Task: estimate the r2SCAN meta-GGA result for alpha-SnTe.
Answer: cell volume (hexagonal axes, Z = 3) 197.2 Å³

Q: What does GGA-PBE give for orthorhombic ordered Sn0.25Ge0.75S in Cmmm, #65?
A: The cell volume is 338.9 Å³ and the number of atoms in the cell is 16.

Task: estimate the r2SCAN+rVV10 result for V2O5 in Pnma.
Answer: unit cell volume (Z = 4) 346.4 Å³ and volume per atom 12.37 Å³

Task: estimate the PET-OMat-S (machine-learned potential) result for Be5CdTe6 in P31m.
Answer: cell volume V 295.7 Å³ and number of formula units Z 1

Task: estimate the MACE-MPA-0 (machine-learned potential) result for monoclinic ordered Sr0.5Ca0.5O2 in C2/m, #12 (remark: doubtful: it relaxed to a cell whose proportions differ from the given one's by over 8%).
Answer: volume of the conventional unit cell 173.0 Å³, number of atoms in the cell 12 and volume per atom 14.42 Å³

Q: What does r2SCAN meta-GGA give for CuBeP in P4/nmm?
A: The volume of the unit cell is 74.82 Å³ and the number of atoms in the cell is 6.

Q: What does PET-OMat-S (machine-learned potential) give for Ta3Ni4 in R-3?
A: The cell volume (hexagonal axes, 42 atoms) is 586.6 Å³.

Task: estimate the r2SCAN+rVV10 result for BaCuTeF in P4/nmm.
Answer: unit-cell volume 180.6 Å³, number of atoms in the cell 8 and volume per atom 22.58 Å³

Task: estimate the GGA-PBEsol result for trigonal ordered Sr0.25Ba0.75Au in P3m1, #156.
Answer: conventional cell volume (8 atoms) 304.7 Å³

Task: estimate the GGA-PBEsol result for Cs2Al2As2S in C2/m.
Answer: unit cell volume 402.3 Å³ and number of formula units Z 2

Task: estimate the HSE06 hybrid DFT result for hexagonal Nb2TaBiS6 in P6322, #182.
Answer: volume of the unit cell 409.4 Å³ and number of formula units Z 2

Task: estimate the GGA-PBEsol result for NiAs-type TiAs in P63/mmc.
Answer: conventional cell volume (Z = 2) 68.49 Å³

Q: What does HSE06 hybrid DFT give for RhBi2 in C2/m?
A: The volume of the conventional unit cell is 301.8 Å³ and the number of formula units Z is 4.

Task: estimate the PET-OMat-S+D3(BJ) (machine-learned potential) result for rhombohedral BiCsTe2 in R3m, #160.
Answer: unit cell volume (hexagonal axes, Z = 3) 480.9 Å³

Task: estimate the HSE06 hybrid DFT result for tetragonal VPbO2H in P4/mmm, #123 (remark: not the ground state).
Answer: unit cell volume 58.68 Å³, number of formula units Z 1 and volume per atom 11.74 Å³

Task: estimate the MACE-MPA-0 (machine-learned potential) result for tetragonal AuNi2Pd4Co in P4mm, #99.
Answer: conventional cell volume (Z = 1) 113.7 Å³